Hf$_2$N$_2$Zr in R$\bar{3}$m, no. 166
functional: r2SCAN
cell volume (hexagonal axes, 15 atoms): 211.1 Å³

KTlMnCl6 in I-4
functional: r2SCAN+U
cell volume V: 505.1 Å³
number of atoms in the cell: 18

Ru$_2$YZn$_3$ in Cmmm, no. 65
functional: PET-OMat-S (machine-learned potential)
cell volume: 203.4 Å³
number of formula units Z: 2

MoIrCu4 in F-43m
functional: PBEsol
unit-cell volume (Z = 4): 292.0 Å³

GaO$_6$Tb$_3$ in Cmc2$_1$, no. 36
functional: r2SCAN
cell volume V (Z = 4): 537.2 Å³
volume per atom: 13.43 Å³

GeIO$_6$Rb in P312, no. 149
functional: r2SCAN
unit-cell volume (9 atoms): 141.2 Å³

neodymium aluminate in Imma, no. 74
functional: r2SCAN
volume of the unit cell (20 atoms): 212.2 Å³

Cd2Hg6SeSTe6 in R3m
functional: PBEsol
conventional cell volume (hexagonal axes, 48 atoms): 1563 Å³

Fe$_2$Mn$_2$Se$_5$ in I$\bar{4}$, no. 82
functional: r2SCAN
cell volume V (36 atoms): 1101 Å³

Lu31GaO32(O2)16 in Cm
functional: r2SCAN
unit cell volume: 2308 Å³
number of formula units Z: 2

HfTe$_8$W in P422, no. 89
functional: SevenNet-0 (machine-learned potential)
volume of the conventional unit cell (10 atoms): 308.5 Å³

HgSbOSe in C2
functional: r2SCAN
remark: doubtful: this method may have relaxed the cell to another structure than the given one
conventional cell volume: 372.2 Å³
number of atoms in the cell: 16

A15 Ta3Au in Pm-3n
functional: r2SCAN
cell volume (Z = 2): 141.4 Å³

Ga3BSb4 in R3m
functional: WC
unit cell volume (hexagonal axes): 632.0 Å³
number of formula units Z: 3

Ag$_3$Bi$_2$FrRb$_2$ in R$\bar{3}$m, no. 166
functional: PET-MAD-S 1.6 (machine-learned potential)
conventional cell volume (hexagonal axes, 24 atoms): 889.2 Å³

Br$_2$Eu$_2$O in Ibam, no. 72
functional: PBE
unit cell volume: 538.2 Å³
number of formula units Z: 4
volume per atom: 26.91 Å³

Cl$_6$ScTlZn in P$\bar{3}$1c, no. 163
functional: r2SCAN+rVV10
cell volume: 494.6 Å³
number of atoms in the cell: 18
volume per atom: 27.48 Å³

Al2W3 in R-3m
functional: PBEsol
cell volume V (hexagonal axes, 15 atoms): 228.3 Å³
volume per atom: 15.22 Å³

SrMg9Zn2 in I41/amd
functional: r2SCAN
unit-cell volume: 1105 Å³
number of atoms in the cell: 48
volume per atom: 23.03 Å³

AgHf$_4$In$_3$ in I4/mmm, no. 139
functional: PET-OMat-S (machine-learned potential)
unit cell volume: 337.6 Å³
number of formula units Z: 2
volume per atom: 21.10 Å³

BPd$_2$ in I4/mcm, no. 140
functional: PET-MAD-S 1.6 (machine-learned potential)
unit-cell volume: 139.9 Å³
number of atoms in the cell: 12

PtZr in Pmma, no. 51
functional: HSE06
unit cell volume: 72.12 Å³
number of formula units Z: 2

C$_2$Y$_2$Zr in P$\bar{3}$m1, no. 164
functional: r2SCAN
unit-cell volume (5 atoms): 93.65 Å³

In$_4$(C$_4$H$_{10}$S)F$_{12}$·H$_2$O in P1, no. 1
functional: r2SCAN
volume of the unit cell (Z = 1): 374.0 Å³

B2 TmZn
functional: PBE
unit cell volume: 43.62 Å³
number of formula units Z: 1
volume per atom: 21.81 Å³

HfZr6TiN8 in P2/m
functional: r2SCAN
unit cell volume (16 atoms): 187.3 Å³

Al$_3$AsBi$_3$In in Cm, no. 8
functional: PET-OMAD-S (machine-learned potential)
unit cell volume (Z = 2): 490.9 Å³

CaCu4Al8 in I4/mmm
functional: r2SCAN
unit cell volume (Z = 2): 392.6 Å³

PdSr$_8$Zn$_2$ in C2/m, no. 12
functional: r2SCAN+rVV10
unit cell volume (Z = 2): 971.1 Å³
volume per atom: 44.14 Å³

AlIn$_7$Sb$_8$ in F$\bar{4}$3m, no. 216
functional: r2SCAN+rVV10
conventional cell volume: 2170 Å³
number of formula units Z: 4
volume per atom: 33.91 Å³

WTi4C5 in R-3m
functional: MACE-MPA-0 (machine-learned potential)
cell volume (hexagonal axes, Z = 3): 305.8 Å³

ZnCdTe2 in P-4m2
functional: LDA
unit cell volume (4 atoms): 118.1 Å³